With hybrid DFT (HSE06), we obtain for tetragonal KCu2P (potassium copper phosphide) in I41/amd, #141 a computed least direct gap of 1.41 eV and a computed band gap with spin-orbit coupling of 1.40 eV.
With hybrid DFT (HSE06), we obtain for orthorhombic HoAlO3 (remark: 4f levels left out) a computed least direct gap of 7.66 eV.
In the lab, I (Cmce) shows a band gap of 1.25 eV. Calculations on orthorhombic I (based on the r²SCAN-rVV10 crystal structure) with G₀W₀@r2SCAN, plus r2SCAN's shift by spin-orbit coupling yield a computed least direct gap of 2.11 eV.
With hybrid DFT (HSE06), we obtain for LaAlN2 in I-42d a computed least direct gap of 3.41 eV.
With hybrid DFT (HSE06), we obtain for triclinic C8H9BrF3NO in P1, #1 a computed least direct gap of 5.35 eV and a computed band gap with spin-orbit coupling of 5.26 eV.
Calculations on monoclinic Ag2PbPdCl8 (silver lead palladium chloride) in P2/m, #10 with hybrid DFT (HSE06) yield a computed least direct gap of 0.73 eV, a computed band gap with spin-orbit coupling of 0.37 eV and a computed least direct gap with spin-orbit coupling of 0.74 eV.
With hybrid DFT (HSE06), we obtain for Ca2LuInTe4 in Cmmm a computed least direct gap of 1.58 eV.
With hybrid DFT (HSE06), we obtain for triclinic C20H22CuO4 in P-1, #2 a computed least direct gap of 3.05 eV.
With hybrid DFT (HSE06), we obtain for monoclinic Na2Ag2USe4 (sodium silver uranium selenide) in C2/m, #12 a computed least direct gap of 1.96 eV.
Calculations on GdHgSbO in P4/nmm with hybrid DFT (HSE06) yield a computed least direct gap of 0.51 eV.
Calculations on monoclinic Ag2As2O7 in C2/c, #15 with DFT (r2SCAN) yield a computed least direct gap of 0.82 eV.
With hybrid DFT (HSE06), we obtain for orthorhombic PbB2O4 in Ama2, #40 a computed least direct gap of 5.30 eV and a computed band gap with spin-orbit coupling of 4.79 eV.